Compound; Symmetry; Functional; d33,max [pC/N]; Maximum longitudinal piezoelectric stress coefficient [C m⁻²]; Maximum effective transverse piezoelectric coefficient e31,f [C m⁻²]; Hydrostatic piezoelectric strain constant [pC/N]; Largest shear piezoelectric strain constant [pC/N]
Gd3Y5O12; P1; r2SCAN; 0.1; 0.03; 0.01; 0.2; 0.2